Simulation summary

When CrMo5W4 (P4/mmm) is calculated with DFT (r2SCAN), the Re(ε) at 633 nm is 2.1 and the imaginary part of the relative permittivity at 633 nm is 30.
We ran DFT (r2SCAN) on ordered Ba0.5Sr0.5Ag5 (Pmmm) and found that its Re(ε) at 633 nm is -13 and its imaginary part of the relative permittivity at 633 nm is 7.4.
When AlBaCuSr (R3m) is calculated with r2SCAN+rVV10, the Re(ε) at 633 nm is -9.1 and the imaginary part of the relative permittivity at 633 nm is 7.9.
We ran DFT (r2SCAN) on NpCr2Si2C (P4/mmm) and found that its Re(ε) at 633 nm is 7.6 and its imaginary part of the relative permittivity at 633 nm is 18.
We ran DFT (r2SCAN) on La3Pt2Sn3 (Cmcm) and found that its Re(ε) at 633 nm is 4.9 and its imaginary part of the relative permittivity at 633 nm is 19.
When BiPd2Zn (P4/mmm) is calculated with DFT (r2SCAN), the Re(ε) at 633 nm is -11 and the imaginary part of the relative permittivity at 633 nm is 22.
We ran DFT (r2SCAN) on CoIr5V4 (P4/mmm) and found that its Re(ε) at 633 nm is 4.0 and its imaginary part of the relative permittivity at 633 nm is 34.
When AgIn2Sc (P4/mmm) is calculated with DFT (r2SCAN), the Re(ε) at 633 nm is -2.8 and the imaginary part of the relative permittivity at 633 nm is 22.
We ran r2SCAN+rVV10 on InSbZn (Pnma) and found that its Re(ε) at 633 nm is 1.1 and its imaginary part of the relative permittivity at 633 nm is 53.
We ran DFT (r2SCAN) on AlCNbTi (P6_3mc) and found that its Re(ε) at 633 nm is 4.4 and its imaginary part of the relative permittivity at 633 nm is 16.
When MgPd4Sn (C2/m) is calculated with DFT (r2SCAN), the Re(ε) at 633 nm is -7.3 and the imaginary part of the relative permittivity at 633 nm is 11.
When AuBi3Ni (C2/m) is calculated with DFT (r2SCAN), the Re(ε) at 633 nm is -4.2 and the imaginary part of the relative permittivity at 633 nm is 30.
We ran DFT (r2SCAN) on Ga4La5 (C2/m) and found that its Re(ε) at 633 nm is -3.4 and its imaginary part of the relative permittivity at 633 nm is 23.
We ran DFT (r2SCAN) on AsNiRh (P4/nmm) and found that its Re(ε) at 633 nm is 4.3 and its imaginary part of the relative permittivity at 633 nm is 23.
We ran DFT (r2SCAN) on GeLa2Pd3 (Fmmm) and found that its Re(ε) at 633 nm is -1.7 and its imaginary part of the relative permittivity at 633 nm is 14.
We ran r2SCAN+rVV10 on BiSb3Te4Y8 (R-3m) and found that its Re(ε) at 633 nm is 7.4 and its imaginary part of the relative permittivity at 633 nm is 4.6.
When GaRhSc (Pnma) is calculated with DFT (r2SCAN), the Re(ε) at 633 nm is 2.3 and the imaginary part of the relative permittivity at 633 nm is 19.
When MgPtY (Pnma) is calculated with DFT (r2SCAN), the Re(ε) at 633 nm is -6.7 and the imaginary part of the relative permittivity at 633 nm is 18.
We ran DFT (r2SCAN) on CaIrZnAl (Amm2) and found that its Re(ε) at 633 nm is -7.0 and its imaginary part of the relative permittivity at 633 nm is 18.
We ran DFT (r2SCAN) on B2LaRhRu2 (Cmmm) and found that its Re(ε) at 633 nm is 1.7 and its imaginary part of the relative permittivity at 633 nm is 17.